Simulation summary

Crystal; Symmetry; Method; Density of states at the Fermi energy [per eV per atom]
Rh3In3Ga; R-3m, rhombohedral; r²SCAN; 0.56
K3Po2S; P-62m, hexagonal; r²SCAN+rVV10; 0.42
Pd2Cu3Au3; Immm, orthorhombic; r²SCAN; 0.39
Pd8Al2S; C2/m; r²SCAN; 0.38